First-principles data

1. Au2CoSn (F-43m, no. 216): DFT (PBEsol) (remark: another spin order may be lower) total magnetic moment per formula unit 1.25 μB
2. Be49C17N10 (Cm, no. 8): DFT (r2SCAN) total magnetic moment per formula unit 0.00 μB
3. CoNi8 (I4/mmm): PBEsol+SOC total magnetic moment per formula unit 6.68 μB
4. FeVTe3 (P2_1/m, no. 11): r2SCAN+rVV10 total magnetic moment per formula unit 0.00 μB
5. Ba4O3 (R-3m): DFT (r2SCAN) total magnetic moment per formula unit 0.00 μB
6. CrVI6 (Fdd2): r2SCAN+rVV10 total magnetic moment per formula unit 5.00 μB
7. Ir2Pt (Pnma, no. 62): hybrid DFT (HSE06) total magnetic moment per formula unit 0.00 μB
8. Sc2TiGe (Cmcm, no. 63): AM05 (remark: another spin order may be lower) total magnetic moment per formula unit 2.27 μB
9. Ti6OsPt (Pm-3, no. 200): DFT (PBE) total magnetic moment per formula unit 0.00 μB
10. Ru3Co (Imm2, no. 44): revTPSS (remark: another spin order may be lower) total magnetic moment per formula unit 0.75 μB
11. mullite-type BiMn2O5: LAK (remark: in its own antiferromagnetic order) total magnetic moment per formula unit 0.00 μB
12. Hf9WFe3P (P6_3/mmc, no. 194): DFT (PBE) total magnetic moment per formula unit 0.00 μB